Computed values

- ZrHfCN (P4/mmm): SevenNet-0 (machine-learned potential) volume of the unit cell (Z = 1) 49.79 Å³
- LuCoSi2 (Cmcm): r2SCAN meta-GGA cell volume 239.8 Å³, number of atoms in the cell 16
- TlLi2NO4 (I-42m): r2SCAN meta-GGA volume of the unit cell (Z = 2) 183.2 Å³
- NbTiSiGe (Pmm2): HSE03 (remark: doubtful) conventional cell volume 62.75 Å³, number of formula units Z 1
- Ti2NbZn3 (P4/mmm): GGA-PBEsol conventional cell volume (6 atoms) 90.30 Å³, volume per atom 15.05 Å³
- Pt2SnTaSe8 (Pm): r2SCAN+D3(BJ) cell volume V 280.5 Å³, number of atoms in the cell 12, volume per atom 23.37 Å³
- AlTl2TeI3 (P2_1/c): r2SCAN+rVV10 unit-cell volume 1100 Å³, number of formula units Z 4, volume per atom 39.30 Å³
- SnZrHf2Se8 (R3m): SevenNet-l3i5 (machine-learned potential) unit cell volume (hexagonal axes) 887.1 Å³, number of formula units Z 3
- Fe5Eu (P6/mmm): PET-OMat-S (machine-learned potential) unit cell volume (6 atoms) 89.93 Å³
- KNaTe (F-43m): DFT-LDA unit cell volume 432.3 Å³, number of atoms in the cell 12
- AgIn3Sb2Te2 (P-4m2): r2SCAN+rVV10 unit cell volume (8 atoms) 272.6 Å³, volume per atom 34.08 Å³
- wurtzite ZnO: rigid-ion Morse (force field) volume of the conventional unit cell 46.52 Å³, number of atoms in the cell 4
- CrMnLiF6 (P2/c): GGA-PBE volume of the conventional unit cell 264.8 Å³, number of atoms in the cell 18
- ZnMg2F6 (P321): r2SCAN meta-GGA unit cell volume 294.8 Å³, number of atoms in the cell 27
- O1-NiO2 (P-3m1): DFT-LDA (remark: doubtful: it relaxed to a cell whose proportions differ from the given one's by over 8%) volume of the unit cell 27.62 Å³, number of formula units Z 1, volume per atom 9.208 Å³
- Hf2CuLaN4 (Cmcm): GGA-PBEsol cell volume 396.9 Å³, number of atoms in the cell 32, volume per atom 12.40 Å³